{"formula": "hexagonal ScNb₃Zr₂", "sg": "No. 189", "xc": "PBEsol+DMFT", "Sommerfeld parameter γ [mJ/(mol K²)]": 20.760}
{"formula": "RuCu2Zn5", "sg": "I4/mmm", "xc": "r²SCAN", "hull distance [meV/atom]": 6, "atomisation energy per atom [eV atom⁻¹]": 2.82, "DOS at the Fermi level [per eV per atom]": 0.31, "unenhanced Sommerfeld coefficient γ [mJ/(mol K²)]": 5.76, "calculated density [g cm⁻³]": 8.91}
{"formula": "orthorhombic Ta₂O₅", "sg": "No. 63", "xc": "r²SCAN", "vibrational entropy S_vib at T = 50 K [J/(mol K)]": 11.9, "vibrational entropy S_vib at T = 100 K [J/(mol K)]": 38.5, "vibrational entropy S_vib at T = 200 K [J/(mol K)]": 92.4, "vibrational entropy S_vib at T = 298 K [J/(mol K)]": 138.6, "vibrational entropy S_vib at T = 600 K [J/(mol K)]": 240.1, "vibrational entropy S_vib at T = 1000 K [J/(mol K)]": 324.1, "observed": "Ta2O5 (β): standard entropy = 143.1 J/(mol K) (298 K)"}
{"formula": "tetragonal CdZnGe₂As₄", "sg": "No. 82", "xc": "r²SCAN", "CV at 50 K [J/(mol K)]": 62.4, "CV at 100 K [J/(mol K)]": 125.6, "CV at 200 K [J/(mol K)]": 174.4, "CV at 298 K [J/(mol K)]": 187.2, "CV at 600 K [J/(mol K)]": 196.0, "CV at 1000 K [J/(mol K)]": 198.4}
{"formula": "Mg3Ag3Sn", "sg": "P63/m", "xc": "r²SCAN", "hull distance [meV/atom]": 60, "atomisation energy per atom [eV atom⁻¹]": 2.55, "DOS at the Fermi level [per eV per atom]": 0.29, "unenhanced Sommerfeld coefficient γ [mJ/(mol K²)]": 4.76, "calculated density [g cm⁻³]": 6.27, "spin-orbit-corrected formation energy per atom [eV atom⁻¹]": -0.127}
{"formula": "trigonal V₃CrAl₂C₂", "sg": "No. 156", "xc": "PBEsol+DMFT", "Sommerfeld parameter γ [mJ/(mol K²)]": 14.760}
{"formula": "monoclinic La₄Rh₂Sn", "sg": "No. 9", "xc": "r²SCAN", "hull distance [meV/atom]": 64, "atomisation energy per atom [eV atom⁻¹]": 5.01, "DOS at the Fermi level [per eV per atom]": 0.67, "unenhanced Sommerfeld coefficient γ [mJ/(mol K²)]": 11.06, "calculated density [g cm⁻³]": 7.34, "spin-orbit-corrected formation energy per atom [eV atom⁻¹]": -0.747}
{"formula": "monoclinic Mg₄AsPN₆", "sg": "No. 8", "xc": "r²SCAN", "orientation-averaged linear thermal expansion coefficient αL(300 K) [×10⁻⁶ K⁻¹]": 4.108, "Grüneisen parameter at room temperature": 0.775, "isobaric heat capacity at room temperature [J/(mol K)]": 197.3, "entropy at 298.15 K [J/(mol K)]": 155.5}
{"formula": "cubic PdZr₂S₄", "sg": "No. 227", "xc": "r²SCAN", "hull distance [meV/atom]": 49, "atomisation energy per atom [eV atom⁻¹]": 5.40, "DOS at the Fermi level [per eV per atom]": 0.13, "unenhanced Sommerfeld coefficient γ [mJ/(mol K²)]": 2.17, "calculated density [g cm⁻³]": 4.73}
{"formula": "tetragonal Ta₂WTiC₄", "sg": "No. 119", "xc": "PBEsol+DMFT", "Sommerfeld parameter γ [mJ/(mol K²)]": 6.592}
{"formula": "Pt3AgP", "sg": "C2/m", "xc": "r²SCAN", "hull distance [meV/atom]": 28, "atomisation energy per atom [eV atom⁻¹]": 4.96, "DOS at the Fermi level [per eV per atom]": 0.32, "unenhanced Sommerfeld coefficient γ [mJ/(mol K²)]": 3.80, "calculated density [g cm⁻³]": 14.43, "spin-orbit-corrected formation energy per atom [eV atom⁻¹]": -0.263}
{"formula": "tetragonal SrMnNiAs₂", "sg": "No. 119", "xc": "r²SCAN", "hull distance [meV/atom]": 55, "atomisation energy per atom [eV atom⁻¹]": 3.86, "DOS at the Fermi level [per eV per atom]": 0.47, "unenhanced Sommerfeld coefficient γ [mJ/(mol K²)]": 5.50, "calculated density [g cm⁻³]": 5.89}
{"formula": "trigonal Pd₂AuSn₂", "sg": "No. 164", "xc": "r²SCAN", "hull distance [meV/atom]": 35, "atomisation energy per atom [eV atom⁻¹]": 4.00, "DOS at the Fermi level [per eV per atom]": 0.26, "unenhanced Sommerfeld coefficient γ [mJ/(mol K²)]": 3.10, "calculated density [g cm⁻³]": 10.87, "spin-orbit-corrected formation energy per atom [eV atom⁻¹]": -0.359}
{"formula": "tetragonal Sr₂PdGa₃Ge₄", "sg": "No. 115", "xc": "r²SCAN", "hull distance [meV/atom]": 82, "atomisation energy per atom [eV atom⁻¹]": 3.61, "DOS at the Fermi level [per eV per atom]": 0.29, "unenhanced Sommerfeld coefficient γ [mJ/(mol K²)]": 6.9, "calculated density [g cm⁻³]": 6.18}
{"formula": "tetragonal Ca₂Pt₄GaAl₃", "sg": "No. 115", "xc": "r²SCAN", "hull distance [meV/atom]": 13, "atomisation energy per atom [eV atom⁻¹]": 5.11, "DOS at the Fermi level [per eV per atom]": 0.52, "unenhanced Sommerfeld coefficient γ [mJ/(mol K²)]": 12.2, "calculated density [g cm⁻³]": 8.98, "spin-orbit-corrected formation energy per atom [eV atom⁻¹]": -1.037}
{"formula": "orthorhombic Ca₃Zn₂O₅", "sg": "No. 55", "xc": "PET-MAD, harmonic, at constant volume, on a structure that the potential relaxed and DFT didn't", "harmonic heat capacity at 298 K by a learned potential [J/(mol K)]": 207}
{"formula": "Zr2Te", "sg": "Pnma", "xc": "r²SCAN", "vibrational entropy S_vib at T = 50 K [J/(mol K)]": 10.2, "vibrational entropy S_vib at T = 100 K [J/(mol K)]": 36.6, "vibrational entropy S_vib at T = 200 K [J/(mol K)]": 78.9, "vibrational entropy S_vib at T = 298 K [J/(mol K)]": 106.8, "vibrational entropy S_vib at T = 600 K [J/(mol K)]": 157.8, "vibrational entropy S_vib at T = 1000 K [J/(mol K)]": 195.9}
{"formula": "tetragonal Sc₂MgCoC", "sg": "No. 123", "xc": "r²SCAN", "hull distance [meV/atom]": 127, "atomisation energy per atom [eV atom⁻¹]": 4.69, "DOS at the Fermi level [per eV per atom]": 0.41, "unenhanced Sommerfeld coefficient γ [mJ/(mol K²)]": 4.85, "calculated density [g cm⁻³]": 3.86}
{"formula": "tetragonal Ag₂CuAlSe₄", "sg": "No. 82", "case": "under uniaxial strain of +3.6% in the [001] direction", "xc": "PBEsol+DMFT", "Sommerfeld parameter γ [mJ/(mol K²)]": 18.016}
{"formula": "Heusler Pd₂MnGe", "sg": "No. 225", "xc": "r²SCAN", "hull distance [meV/atom]": 63, "atomisation energy per atom [eV atom⁻¹]": 4.25, "DOS at the Fermi level [per eV per atom]": 0.41, "unenhanced Sommerfeld coefficient γ [mJ/(mol K²)]": 3.88, "calculated density [g cm⁻³]": 9.55}
{"formula": "tetragonal Ca₂Pd₄GeAs₃", "sg": "No. 115", "xc": "r²SCAN", "hull distance [meV/atom]": 61, "atomisation energy per atom [eV atom⁻¹]": 4.07, "DOS at the Fermi level [per eV per atom]": 0.49, "unenhanced Sommerfeld coefficient γ [mJ/(mol K²)]": 11.6, "calculated density [g cm⁻³]": 7.04}
{"formula": "WV2S5Te", "sg": "Cm", "case": "on the lattice of WMo2S5Te", "xc": "PBEsol+DMFT", "Sommerfeld parameter γ [mJ/(mol K²)]": 35.685}
{"formula": "B2 TiIr", "case": "under 12 GPa pressure", "xc": "PBEsol+DMFT", "Sommerfeld parameter γ [mJ/(mol K²)]": 9.008}
{"formula": "infinite-layer SrCuO2", "sg": "P4/mmm", "xc": "PBEsol+DMFT", "Sommerfeld parameter γ [mJ/(mol K²)]": 2.796}